First-principles data

CdCr2SnO6 [R3] / PBEsol+SOC (remark: other calculations of this phase find no net moment) / magnetic moment per formula unit 6.00 μB
Cr-Ni compound CrNi [Pm-3m] / r2SCAN / magnetic moment per formula unit 0.00 μB
Co-Cu-Ni compound Co3Cu3Ni2 [Pmm2] / LDA (remark: another spin order may be lower) / magnetic moment per formula unit 5.38 μB
Mn-Rh-Co-Al compound MnRhCoAl [F-43m] / r2SCAN+rVV10 (remark: other calculations of this phase find no net moment) / magnetic moment per formula unit 4.28 μB
hafnium vanadium oxide (HfV3O8) [P-4m2] / SCAN (remark: another spin order may be lower) / magnetic moment per formula unit 3.0 μB
BaAs2P [C2/m] / r2SCAN / magnetic moment per formula unit 0.00 μB
aluminum orthoborate [P213] / r2SCAN / magnetic moment per formula unit 0.00 μB
Ca5GeP2 [Pbcm] / r2SCAN / magnetic moment per formula unit 0.00 μB